Calculated properties

formula  symmetry  theory  remark  result
amorphous Al₂O₃-La₂O₃-SiO₂ (molar ratio 40.5:39.6:19.8)  -  DFT (r2SCAN)  a learned potential made the glass  form. energy -3.384 eV/atom
Bi₆GaO₁₂  R3̄, no. 148  DFT (r2SCAN)  -  net spin magnetic moment including spin–orbit interaction 1.76 μB per formula unit
RhPt₃  Pmmm, no. 47  DFT (r2SCAN)  -  total magnetic moment per atom 0.52 μB per atom
AgSnSi2Te6  C2/c  r2SCAN+rVV10  -  Ag 4d PDOS per atom integrated over occupied states 9.9; E_F-referenced center of mass of the occupied Ag 4d partial DOS -4.09 eV; Sn 5s PDOS per atom integrated over occupied states 1.8; E_F-referenced center of mass of the occupied Sn 5s partial DOS -6.49 eV; Sn 5p PDOS per atom integrated over occupied states 2.0; Si 3p PDOS per atom integrated over occupied states 2.5